{"compound": "Pb2MgSSe2", "space_group": "Imm2", "system": "+0.75% uniaxial strain along [100]", "method": "DFT (LDA)", "theoretical E_g (direct) [eV]": 0.985}